Li₃NbSe₄ (P-43m) / r2SCAN+rVV10 / volume of the unit cell (8 atoms) 236.3 Å³ / volume per atom 29.54 Å³
PdAuZn (Cm) / DFT-HSE06 / unit cell volume (12 atoms) 185.5 Å³
BiSe3 (R3m) / GFN1-xTB (tight binding) / cell volume V (hexagonal axes) 268.2 Å³ / number of atoms in the cell 12
delta-hafnium mononitride / DFT (LDA) / volume of the unit cell 89.03 Å³ / number of atoms in the cell 8
AuCuAs2O2Se2 (P-4m2) / TM / cell volume 121.7 Å³ / number of formula units Z 1 / volume per atom 15.21 Å³
α-ZrSi (Pnma) / DFT (LDA) / volume of the conventional unit cell 135.4 Å³ / number of atoms in the cell 8
Hf₂Al₆Si (C2/m) / DFT-r2SCAN / unit cell volume (18 atoms) 303.8 Å³
HfTiRu₂ (Fm-3m) / DFT-HSE06 / unit cell volume 249.2 Å³ / number of atoms in the cell 16 / volume per atom 15.58 Å³